Within r2SCAN, CrNiRh6 (P4/mmm) is found to have a compression modulus of 242 GPa. Within r2SCAN, ZrAgZn (P63/mmc) is found to have a compression modulus of 111 GPa. Within GAM, Ta2CrCu (Fm-3m) is found to have a compression modulus of 199 GPa. ordered InAs0.4Sb0.6 (C2/m) was studied in MACE-MPA-0 (machine-learned potential), where its compression modulus equals 50 GPa. Within WC, BaInN (P4/nmm) is found to have a compression modulus of 54 GPa. Li3Ir (Pnma) was studied in r2SCAN, where its compression modulus equals 55 GPa. Li4SrSb2 (R-3m) was studied in PET-OMAD-S (machine-learned potential), where its compression modulus equals 30 GPa. Within r2SCAN, NiZrS2 (Pnma) is found to have a compression modulus of 105 GPa. Sc2MgIn (Cmcm) was studied in r2SCAN, where its compression modulus equals 63 GPa. Sc4MgO (C2/c) was studied in r2SCAN, where its compression modulus equals 67 GPa. Sr2NiIrO6 (P21/c) was studied in r2SCAN+U, where its compression modulus equals 151 GPa. Within r2SCAN, La4CuIn3 (P4/mmm) is found to have a compression modulus of 50 GPa. Within r2SCAN+rVV10, Y3Te2S2 (C2/m) is found to have a compression modulus of 57 GPa. HfTaGaC (P-3m1) was studied in PBEsol, where its compression modulus equals 176 GPa. Zn10Fe3P11S36 (P1) was studied in r2SCAN+rVV10, where its compression modulus equals 34 GPa. Within PET-OMat-S (machine-learned potential), In3Cu2Co2Sb3 (P3m1) is found to have a compression modulus of 73 GPa.